Computed values

| compound | symmetry | functional | result |
|---|---|---|---|
| GaI6In5 | No. 12 | r²SCAN+rVV10 | volume of the unit cell 949.9 Å³; number of formula units Z 2 |
| BiIr2P2Sb | No. 4 | DFT-r2SCAN | volume of the unit cell 231.2 Å³; number of atoms in the cell 12 |